compound; space group; method; wavelength of the reflectance dip [nm]; reflectivity at the dip [%]
La2MgRh4Ge3; P-4m2; r²SCAN; 670; 46
Y3Mg3PdPtCu; P-6; r²SCAN; 400; 45